DFT results

r2SCAN+rVV10 gives monoclinic RhY₄Cl₅ (space group C2/m, #12) a theoretical band gap of 0.00 eV.
Boltzmann equation in the hybrid HSE06 gives orthorhombic vanadium(II) oxide (space group Pmmn, #59) (remark: without scattering by spins) a ratio of the best direction's lattice thermal conductivity to the worst's at 300 K by the Boltzmann equation in HSE06 of 1.37, a lattice thermal conductivity in HSE06 at 300 K in the worst direction of 49.4 W/(m K) and a mean lattice thermal conductivity at 300 K by the Boltzmann equation in HSE06 of 58.33 W/(m K).
rVV10 gives tetragonal Cu₂USi₂ (space group I4/mmm, #139) (remark: doubtful: it includes the strain energy of another functional's geometry) a formation energy of -0.29 eV/atom.
DFT (r2SCAN) gives monoclinic Cu₃Se₂F₂ (space group P2₁/c, #14) a states at the Fermi level per eV per atom of its element (Cu 3d) of 0.12, a states at the Fermi level per eV per atom of its element (Se 4p) of 0.23 and a states at the Fermi level per eV per atom of its element (F 2p) of 0.030.
r2SCAN+rVV10 gives Bi3GaS6 (space group Cmc21) a mean electron effective mass of 0.43 m_e.
DFT (PBEsol) predicts that tantalum on the indium site in B2 InPd (substitution level 1/16) has a substitution energy of 1.17 eV.
r2SCAN+rVV10 gives orthorhombic GaAg₂SbTe₄ (space group Fmm2, #42) a states at Fermi level with spin-orbit coupling of 0.03 per eV per atom.
hybrid DFT (HSE06) predicts that hydrogen in an interstitial position in triclinic GaAg₂YS₄ (space group P1, #1) has a transition level above valence band (+1/-1) of 1.36 eV and a transition level below conduction band (+1/-1) of 0.40 eV.